Computed values

## Na₂NiSnF₈ (#65)
r²SCAN+U shifted to the HSE06 gap results
onset of direct absorption at 1 per μm: 5.70 eV
theoretical onset above band gap: 0.73 eV
onset of direct absorption at 10 per μm: 8.12 eV
direct absorption at 589 nm: 0.00 per μm
efficiency of an ideal solar cell 0.5 μm thick by direct absorption: 0.0 %